First-principles data

When Sr2WTiO6 (space group #12) ([100] axis strained by -2.4%, remaining dimensions unchanged) is calculated with PBEsol+DMFT, the electronic heat capacity coefficient γ is 8.13 mJ/(mol K²).